tetragonal ordered Hf$_{0.25}$Ti$_{0.75}$Zn (#139) by HSE (remark: without LO-TO splitting) -> highest-frequency Γ mode without LO–TO splitting 286 cm⁻¹
orthorhombic Sr$_{2}$VMoO$_{6}$ (#67) by r2SCAN+U and PBEsol+U (remark: has imaginary modes) -> ε$_{∞}$ 10.5, refractive index 3.24, optical birefringence 1.022, normal-incidence reflectance below the band gap 0.279, electronic polarisability 22.1 Å³ per formula unit, highest LO frequency of the IR-active modes 721 cm⁻¹
trigonal CdSnVF$_{6}$ (#163) by HSE -> computed minimum vertical gap between the valence and conduction bands 2.23 eV, computed E$_{gap}$ with SO coupling 2.14 eV
orthorhombic As$_{2}$O$_{5}$(100) on top of cubic Si(100) by r2SCAN+rVV10 with HSE06 band edges -> valence band step from Si to As$_{2}$O$_{5}$ -3.24 eV, conduction band step from Si to As$_{2}$O$_{5}$ -0.56 eV
Ba3SrMg8 (P3m1), La substituting for Ba (next to 3 Ba, 12 Mg and 1 Sr), 1 in 9 by r²SCAN -> lattice constant a 6.577 angstrom, unit cell dimension c 10.50 angstrom, mean distance between the dopant and its 16 nearest neighbours 3.814 angstrom, ΔV$_{atom}$/V$_{atom}$ -1.556 %
tetragonal PtCu$_{3}$(100) slab (#139), 5.6 Å film by WC -> work function Φ 4.85 eV
Zr2AgCu (P4mm) by GGA-PBEsol -> average volume per atom 18.1 A^3/atom
tetragonal AgLaRu$_{2}$Ge$_{2}$ (#99) by rMS-RPBEl -> average volume per atom 19.2 A^3/atom
tetragonal CdV$_{2}$O$_{4}$ (#88) by HSE -> computed minimum vertical gap between the valence and conduction bands 2.94 eV
rhombohedral KAg$_{2}$SbCl$_{6}$ (#148) by PET-MAD-S 1.6 (machine-learned potential) -> lowest ω$_{opt}$(Γ) (< 0 if imaginary) 33.48 cm⁻¹
monoclinic Li$_{2}$V$_{2}$O$_{5}$F$_{2}$ (#9) by r²SCAN -> energy above hull (E$_{hull}$) 72 meV per atom, atomization energy per atom 5.24 eV atom⁻¹, volumetric mass density 3.12 g/cc
monoclinic ordered MgSnSe$_{1.5}$Te$_{0.5}$ (#8) by PET-OMAD-S (machine-learned potential) -> lowest ω$_{opt}$(Γ) (< 0 if imaginary) 59.89 cm⁻¹
triclinic CuC$_{10}$O$_{2}$N$_{2}$H$_{8}$S$_{2}$ (#2) by r2SCAN+rVV10 -> single-crystal elastic constant C45 -5.0 GPa, single-crystal elastic constant C46 -7.0 GPa, single-crystal elastic constant C56 3.8 GPa
orthorhombic Mg$_{3}$WN$_{4}$ (#31) by r²SCAN -> volumetric mass density 5.07 g/cc, signed distance to the hull of all other phases (positive above) -149 meV per atom, atomization energy per atom 5.11 eV atom⁻¹
monoclinic gadolinium orthoniobate (#15) by r²SCAN -> Λ$_{50}$ at 300 K (phonon BTE, r2SCAN) 18.9 nm, τ$_{4ph}$⁻¹/τ$_{tot}$⁻¹ for heat-carrying modes (r2SCAN-BTE, T = 300 K) 8.8 %
monoclinic GaSnF$_{5}$ (#15), conduction electrons by r2SCAN + spin-orbit coupling -> maximum power factor divided by relaxation time at 300 K with a Seebeck coefficient magnitude of at least 100 μV/K 7.2 ×10¹⁰ W/(m K² s)